[DFT (r2SCAN)] Bi1 La1 Rh2 (#62): Vzz at the La nucleus = 4.39 ×10²¹ V/m², EFG asymmetry parameter η at the La site = 0.70, magnitude of the La quadrupole coupling constant = 21.8 MHz, highest nuclear quadrupole resonance frequency of lanthanum = 4.44 MHz, Vzz at the Bi nucleus = 22.3 ×10²¹ V/m², EFG asymmetry parameter η at the Bi site = 0.34
[r²SCAN+rVV10] AuGe2Te2 (C2/c): Vzz at the Ge nucleus = -6.33 ×10²¹ V/m², EFG asymmetry parameter η at the Ge site = 0.53, magnitude of the Ge quadrupole coupling constant = 30.0 MHz, highest nuclear quadrupole resonance frequency of germanium = 4.88 MHz, Vzz at the Te nucleus = -34.6 ×10²¹ V/m², EFG asymmetry parameter η at the Te site = 0.21
[DFT (r2SCAN)] Nb2 Pt1 V3 (#194): Vzz at the Nb nucleus = -1.07 ×10²¹ V/m², EFG asymmetry parameter η at the Nb site = 0.00, magnitude of the Nb quadrupole coupling constant = 8.28 MHz, highest nuclear quadrupole resonance frequency of niobium = 1.38 MHz, Vzz at the V nucleus = -2.47 ×10²¹ V/m², EFG asymmetry parameter η at the V site = 0.43
[DFT (r2SCAN)] Ge1 Ir4 Si3 (#6): Vzz at the Ge nucleus = -8.29 ×10²¹ V/m², EFG asymmetry parameter η at the Ge site = 0.10, magnitude of the Ge quadrupole coupling constant = 39.3 MHz, highest nuclear quadrupole resonance frequency of germanium = 6.55 MHz